DFT results

[PBEsol+DMFT] Fe5MnNi6 in #71: largest screened d-shell local moment in the paramagnetic phase = 3.008 Bohr magnetons, maximum instantaneous local moment of a d shell = 3.315 Bohr magnetons
[DFT-HSE06] NaW3S7 in #1: computed VBM–CBM gap = 2.34 eV
[r²SCAN+rVV10 with HSE06 band edges] β′-NbRu(101)/cubic SrS(100) interface (remark: this method failed a lab check: a barrier's change between two metals on one substrate): n-SBH = 0.32 eV, p-SBH = 3.09 eV
[r²SCAN+rVV10 with HSE06 band edges] ordered Hg0.5Zn0.5Se in #122, Li_Hg, at the chemical potential limit most favorable to the defect: defect formation enthalpy with the Fermi energy at midgap = 0.19 eV
[r²SCAN's bands fitted to HSE06's (with spin-orbit coupling)] CaMgZnAs2 in #156, temperature: 900, bands: hse06, carriers: electrons, doping: 19: band gap used in the calculation (HSE06 with spin-orbit coupling) = 1.50 eV
[DFT-r2SCAN] Ca8MgGa2 in #71: Drude plasma energy ħΩ_p = 2.12 eV, √⟨v_F²⟩ = 3.53 ×10⁵ m/s, figure of merit ρ_0λ = 42.0 ×10⁻¹⁶ Ω m², minimum unscreened plasma frequency = 1.64 eV, largest principal plasma frequency = 2.35 eV, product of bulk resistivity and mean free path (ρ_0λ) along the optimal axis = 35.3 ×10⁻¹⁶ Ω m²
[DFT-r2SCAN] La2Zn3Ge6 in #63: reflectance at a wavelength of 450 nm = 56 %, reflectance at a wavelength of 550 nm = 57 %, reflectance at a wavelength of 633 nm = 56 %, reflectance at a wavelength of 650 nm = 55 %
[r²SCAN with HSE06 band edges] tetragonal zircon BiVO4 in I41/amd, Fe on V's site (remark: further charges may be stable): PL FWHM (300 K, electron capture, initial charge +1) = 0.61 eV
[HSE06+SOC] Tl2CO3 in C2/m, electrons: largest ratio of power factor to scattering time at 300 K = 7.0 ×10¹⁰ W/(m K² s), largest ratio of power factor to scattering time at 600 K = 21 ×10¹⁰ W/(m K² s), largest ratio of power factor to scattering time at 900 K = 37 ×10¹⁰ W/(m K² s)
[DFT-HSE06] AgCuGa2Te2Se2 in #5, Mg_Cu: transition level ε(+/0) measured from the VBM = 1.19 eV, transition level ε(+/0) measured down from the CBM = 0.00 eV
[DFT-r2SCAN] CaPd6Sb4 in #187: average Ca Bader charge = 1.41 e, average Pd Bader charge = -0.37 e, average Sb Bader charge = 0.19 e
[revTPSS] diopside (CaMgSi2O6): heat of formation = -2.99 eV per atom [observed: formation enthalpy = -3206.2 kJ/mol (diopside, 298 K)]
[DFT-r2SCAN] TiNbMoRh in #99: Rh 4d PDOS per atom integrated over occupied states = 8.3, rhodium 4d band centre (filled states only, Fermi level at zero) = -3.28 eV
[DFT-r2SCAN] Ba3CrN3 in #176 (remark: without LO-TO splitting): highest phonon wavenumber at q = 0 (without LO–TO splitting) = 844 1/cm
[HSE06+SOC] ordered ZnSnAs1.5P0.5 in #5: σ/τ at zero doping and T = 600 K = 0.00027 ×10¹⁸ per Ω m s, σ/τ at zero doping and T = 900 K = 0.011 ×10¹⁸ per Ω m s
[DFT-PBEsol] IrSi in #129: computed VBM–CBM gap = 0.00 eV
[DFT-PBEsol] ScCu4In in #216: mean atomic volume = 14.2 Å³ per atom
[mBEEF] Au6Bi3Te2Se in #8: heat of formation = -0.10 eV per atom
[DFT-r2SCAN] CaSn5 in #65: heat of formation = -0.15 eV per atom
[r²SCAN+D3(BJ)] NbMn2S6 in C2/m, sheet, 2 layers: energy of cleavage = 0.40 J/m2
[DFT-r2SCAN] LaAu2GaSi in #129: ρλ figure of merit along the worst transport axis = 20.2 ×10⁻¹⁶ Ω m²
[r²SCAN+rVV10] a-Al0.57Si0.25Mg0.18O1.535 (remark: a learned potential made the glass; this method failed its lab check; its conductivities tend to be low): κ_AF at 100 K = 0.533 W m⁻¹ K⁻¹, κ_AF at 150 K = 0.819 W m⁻¹ K⁻¹, κ_AF at 200 K = 1.03 W m⁻¹ K⁻¹, κ_AF at 250 K = 1.18 W m⁻¹ K⁻¹, κ_AF at 400 K = 1.43 W m⁻¹ K⁻¹, κ_AF at 500 K = 1.51 W m⁻¹ K⁻¹
[DFT-r2SCAN] Mg2Rh5GeP2 in #127: color coordinate L* = 76, CIELAB a* (+ red, − green) = 2, b* coordinate in CIELAB colour space = 3, CIELAB chroma C* = 3
[DFT-r2SCAN] Rh2In5 in C2/m: reflectance at a wavelength of 450 nm = 51 %, reflectance at a wavelength of 550 nm = 54 %, reflectance at a wavelength of 633 nm = 57 %, reflectance at a wavelength of 650 nm = 58 %